formula; symmetry; theory; elongation of the Wulff shape; ECS flatness; area fraction of the dominant facet family in the Wulff shape [%]; weighted surface energy of the Wulff shape [J/m2]; formation energy of a 5 nm nanoparticle [eV atom⁻¹]; sphericity of the Wulff shape
Al8 Ga1; I4/mmm; r2SCAN; 1.01; 1; 56; 0.92; 0.142; 0.95
Al2 Co1 Y1; Cmcm; r2SCAN; 1; 1.23; 22; 1.558; -0.276; 0.95
Hf9 O21 Ta1 Tl1; P1̄; r2SCAN; 1.08; 6.04; 76; 0.47; -3.472; 0.55